Computed values

MgCaZn3O5 in Imm2 by DFT-PBEsol → volume of the unit cell 255.9 Å³, number of atoms in the cell 20
Rb2Mg2AsSb in P4mm by DFT-PBEsol → unit cell volume 183.5 Å³, number of formula units Z 1
TaVSb4 in Cm by DFT-r2SCAN → cell volume (Z = 2) 262.6 Å³
Cs2Au3As2 in P-3m1 by r2SCAN+rVV10 → cell volume (14 atoms) 483.1 Å³
Zr2S3Se in P3m1 by PBE+D3(BJ) (remark: doubtful) → unit cell volume (6 atoms) 134.6 Å³
Ti3CN2 in P63/mmc by DFT-r2SCAN → unit-cell volume (12 atoms) 116.2 Å³
Al2Zr2Ti2Se4S7 in P-3m1 by vdW-DF3-opt2 → volume of the unit cell (34 atoms) 722.2 Å³, volume per atom 21.24 Å³
CuAlS2 in P3m1 by DFT (LDA) → unit cell volume 71.31 Å³, number of atoms in the cell 4, volume per atom 17.83 Å³
KCO in I4/mmm by SevenNet-0 (machine-learned potential) → volume of the conventional unit cell (12 atoms) 229.2 Å³, volume per atom 19.10 Å³
β-InSe by r2SCAN+rVV10 → unit cell volume 237.2 Å³, number of formula units Z 4, volume per atom 29.65 Å³
HfCoGe in P-62m by DFT-r2SCAN → volume of the unit cell (Z = 3) 134.5 Å³
Ag2Hg2SiSe3S2 in P1 by DFT-r2SCAN → volume of the unit cell 251.0 Å³, number of formula units Z 1, volume per atom 25.10 Å³
Sc4RuCo in I422 by DFT-PBEsol → unit cell volume (12 atoms) 222.9 Å³
BaU2O7 in I4/mmm by r2SCAN+rVV10 → conventional cell volume 288.4 Å³, number of formula units Z 2
CaMg2Cd2 in I4/mmm by TM → unit cell volume (10 atoms) 248.9 Å³
NaCaAsO4 in Pnma by DFT-r2SCAN → volume of the unit cell 397.6 Å³, number of formula units Z 4